| Crystal | Symmetry | System | Theory | Remark | Result |
|---|---|---|---|---|---|
| LiGdP4O12 | C2/c | - | r²SCAN | - | shear modulus 36.9 GPa; Young's modulus 91.8 GPa; Poisson ratio 0.24; density 3.55 g/cm³; hydrostatic bulk modulus 58.2 GPa; universal anisotropy index 0.57 |
| tetragonal BaLaO3RuScSi | P4/nmm, #129 | - | r²SCAN | - | magnetic moment 0.00 μB per atom |
| tetragonal BaGeMg4Si2 | P4/mmm, #123 | - | PBEsol | doubtful | resistivity from phonons at 300 K (in the basal plane) 57.97 μΩ cm; resistivity from phonons at 300 K (along c) 111.7 μΩ cm; electron-phonon coupling constant λ 0.219; electrons' mean free path at 300 K 10.47 nm |
| rhombohedral Bi6O12Te | R-3, #148 | point defect C_O, 18f site at (0.04, 0.17, 0.88), most favorable growth conditions for the defect | r2SCAN+rVV10 with HSE06 band edges | further charges may be stable | formation energy with Fermi level in mid gap 6.24 eV |
| Mn2Pd3 | I4/mmm | spins up-up-down | MS-B86bl | - | magnetic moment 0.60 μB per atom |
| tetragonal Ir4Sc3Ti | P4/mmm, #123 | - | r²SCAN | - | field gradient Vzz (Ti) 0.08 ×10²¹ V/m²; field gradient's asymmetry (Ti) 0.00; quadrupole coupling size (Ti) 0.448 MHz; highest NQR line (Ti) 0.096 MHz |
| largely disordered Lu3Nb deposited on a-ZrO2 | - | - | r²SCAN | a learned potential made the glass; this method failed its lab check | effective work function 3.466 eV |
| rhombohedral CaCoF6 | R-3, #148 | - | r2SCAN+U | - | electron density of states mass 4.9 m_e; effective density of conduction states at 300 K 2.7e+20 per cm³; distance to the next conduction band of its spin 1.19 eV; distance to the conduction bottom of the other spin 0.57 eV; hole mass 6.6 m_e; hole density of states mass 9.5 m_e |